First-principles data

K2NaInP2 (Ibam), electrons
functional: HSE06 with spin–orbit coupling
Seebeck coefficient S at T = 300 K and doping concentration 1e+18 cm⁻³: -282 μV/K
Seebeck coefficient S at T = 300 K and doping concentration 1e+19 cm⁻³: -112 μV/K
Seebeck coefficient S at T = 300 K and doping concentration 1e+20 cm⁻³: -37 μV/K

Bi2FePd3O8 (P-1)
functional: r²SCAN+U
modulus of rigidity (G): 59.8 GPa
Young's modulus: 151 GPa
ν: 0.26
D_calc: 8.64 g cm⁻³
K: 99.2 GPa
universal anisotropy: 0.67

C8H7SbSe2 (P2_1)
functional: r²SCAN+rVV10
remark: doubtful: it includes the strain energy of another functional's geometry
enthalpy of formation: 0.23 eV per atom

strontium aluminum tantalate (I4/m)
functional: GGA-PBEsol
remark: doubtful
frequency of the lowest Γ-point optical mode (negative values denote imaginary frequencies): -40.43 cm^-1

Cd5SeS4 (R3m), Ag on Cd's site
functional: r²SCAN+rVV10, against HSE06's band edges
acceptor ionization energy ΔE_A from the valence band edge: 0.87 eV
distance of the deepest charge transition level from the closer band edge: 0.85 eV

Ba2CaWN4 (Pbca)
functional: r²SCAN shifted to the HSE06 gap
direct absorption onset at α = 1 μm⁻¹: 3.56 eV
computed onset–gap separation (E_onset − E_gap): 0.09 eV
direct absorption onset at α = 10 μm⁻¹: 3.80 eV
589 nm absorption coefficient due to k-conserving transitions: 0.00 per μm
theoretical maximum power conversion efficiency of a 0.5 μm thick solar cell from direct absorption: 1.1 %

Sc6Ti7Ni16 (Fm-3m)
functional: r²SCAN
EFG V_zz (Sc): 0.98 ×10²¹ V/m²
asymmetry parameter η of the Sc EFG tensor: 0.00
Sc quadrupolar coupling constant C_Q (absolute value): 5.21 MHz
highest NQR transition frequency for Sc: 1.12 MHz

K2Te(110) on top of CdTe(110)
functional: r²SCAN+rVV10 with HSE06 band edges
valence band offset ΔE_v (positive if lower in CdTe): -0.52 eV
conduction band offset ΔE_c (positive if lower in CdTe): 0.97 eV

amorphous W54Pt24Co17B5
functional: r²SCAN
remark: a learned potential made the glass; some cells are partly ordered
constant-volume specific heat (harmonic approximation, 100 K): 0.108 J g⁻¹ K⁻¹
constant-volume specific heat (harmonic approximation, 150 K): 0.129 J g⁻¹ K⁻¹
constant-volume specific heat (harmonic approximation, 200 K): 0.140 J g⁻¹ K⁻¹
constant-volume specific heat (harmonic approximation, 250 K): 0.146 J g⁻¹ K⁻¹
constant-volume specific heat (harmonic approximation, 300 K): 0.149 J g⁻¹ K⁻¹
constant-volume specific heat (harmonic approximation, 400 K): 0.153 J g⁻¹ K⁻¹

Ca3MgAu6Ge4 (Imm2)
functional: r²SCAN
Ca 3d projected DOS at the Fermi level (states/eV per Ca atom): 0.21
Au 5d projected DOS at the Fermi level (states/eV per Au atom): 0.060
Ge 4s projected DOS at the Fermi level (states/eV per Ge atom): 0.037
Ge 4p projected DOS at the Fermi level (states/eV per Ge atom): 0.24

amorphous Si0.92Al0.08O0.86N0.73
functional: r²SCAN+rVV10
remark: a learned potential made the glass
material density: 2.772 g cm⁻³
Young's modulus: 165 GPa
average cation coordination: 4.02
mean bond length ⟨d⟩: 1.700 Å
formation energy per atom (E_form): -2.01 eV per atom

amorphous (ZrO2)0.435(Ta2O5)0.184(Al2O3)0.177(HfO2)0.204
functional: r²SCAN+rVV10
remark: a learned potential made the glass
material density: 6.50 g cm⁻³

KSrCoH6 (F-43m), interstitial H, chemical potentials set by the host's decomposition products
functional: r²SCAN with HSE06 band edges
midgap formation energy: 0.72 eV

Rb2AuBi (Cmcm)
functional: r²SCAN+rVV10
electron density-of-states effective mass: 0.25 mₑ
conduction band effective density of states N_c at 300 K: 3.2e+18 per cm³
energy difference between the first and second conduction bands: 0.12 eV
hole mass: 2.0 mₑ
m_dh*: 3.3 mₑ
valence-band effective DOS at 300 K: 1.5e+20 per cm³

NbIrCuAl (F-43m)
functional: r²SCAN with spin–orbit coupling
valence-band spin splitting: 0.00 meV
VB spin-splitting coefficient α: 0.10 eV Å
CB spin splitting: 0.00 meV

NaAg2AlCl6 (R3)
functional: r²SCAN
unit-cell parameter a: 6.663 Å
c-axis lattice parameter: 17.33 Å
D_calc: 3.577 g cm⁻³
average nearest-neighbor distance ⟨d_NN⟩: 2.427 Å
min. Ag–1NN distance: 2.605 Å
distance from silver to the furthest atom in its first coordination sphere: 3.002 Å

Ti3Se4 (P6_3/m), Al dopant on a Ti site, on 1 of 12 sublattice sites
functional: PET-OMat-S (machine-learned potential)
energy of substitution: 1.85 eV

barium cerate (Imma)
functional: r²SCAN
energy difference between the first and second conduction bands: 0.00 eV
hole mass: 1.7 mₑ
m_dh*: 1.9 mₑ
valence-band effective DOS at 300 K: 6.7e+19 per cm³
energy separation ΔE to the next valence band: 0.00 eV

Sc6As2S (C2/m)
functional: r²SCAN+rVV10
D_calc: 4.14 g cm⁻³
formation energy with respect to competing phases: 2 meV atom⁻¹
cohesive energy: 5.06 eV per atom
D(E_F): 0.60 per eV per atom

BaCaAu4In2 (R-3m)
functional: r²SCAN
λ at the reflectance dip: 420 nm
reflectance at the dip: 35 %

C12H14N4O3 (P-1)
functional: r²SCAN+rVV10
m_e* at 3° from [1−11]: 3.9 mₑ
m_e* at 11° from [1−1−1]: 11 mₑ
m_e* along [110]: 28 mₑ

SFRO (C2/m)
functional: r²SCAN
Curie temp.: 447 K
mean-field estimate of the ordering temperature: 559 K
Weiss temperature θ_W: 559 K
spin wave (SW) bandwidth W_SW: 131 meV
expt.: Sr2FeReO6 (double perovskite, I4/m): Curie temperature 405 K

Sn2TeAt2 (R-3m), T/K = 300
functional: r²SCAN+rVV10
median group velocity of heat-carrying phonons along the direction of lowest thermal conductivity: 0.68 km s⁻¹
median heat-carrier lifetime in the least thermally conductive direction: 22 ps

C8H6CrO3 (P21/c)
functional: HSE
computed energy gap: 4.82 eV

KBaSnNbO6 (F-43m)
functional: r²SCAN
magnetization M: 0.00 μ_B/atom

(023)-oriented Y6GeS4 surface (Cmcm)
functional: r²SCAN+rVV10
surface energy γ: 1.21 J/m^2

Mg5Au2 (C2/c)
functional: r²SCAN
average volume of magnesium atoms by Bader partitioning: 8.2 Å³
average volume of gold atoms by Bader partitioning: 50.5 Å³

L21 Co2MnSn
functional: HSE
remark: doubtful
frequency of the lowest Γ-point optical mode (negative values denote imaginary frequencies): 154.2 cm^-1

NaMn6(P3O10)(P2O7)2 (P2_1/m)
functional: r²SCAN+U
conduction-band effective mass: 0.51 mₑ

Sn2PbSSeTe (I4mm)
functional: PET-MAD-S 1.6 (machine-learned potential)
frequency of the lowest Γ-point optical mode (negative values denote imaginary frequencies): -73.60 cm^-1

(010)-oriented Er2FeSi2 surface (C2/m), slab: large
functional: RPBE
RPBE E_ad(CH3): -0.06 eV

RhCo3Ni2Cu6 (I4/mmm)
functional: HISS
magnetization M: 0.83 μ_B/atom